Na3InSnVO6 in C2, start: HSE06 by spin-polarised G₀W₀@HSE06 (with r2SCAN+U's spin-orbit coupling added) -> HSE06+G0W0 band gap with spin-orbit coupling 1.93 eV, exchange splitting of the conduction band minimum from G0W0 on top of HSE06 including spin-orbit coupling 0.00 eV, separation between the CBM and the lowest empty d state in spin-orbit-corrected one-shot GW starting from HSE06 3.62 eV
VAs2O6 in P-31m, start: HSE06 by spin-polarised G₀W₀@HSE06 (with PBEsol+U's spin-orbit coupling added) -> HSE06+G0W0 band gap with spin-orbit coupling 2.99 eV, exchange splitting of the conduction band minimum from G0W0 on top of HSE06 including spin-orbit coupling 0.00 eV, separation between the CBM and the lowest empty d state in spin-orbit-corrected one-shot GW starting from HSE06 3.16 eV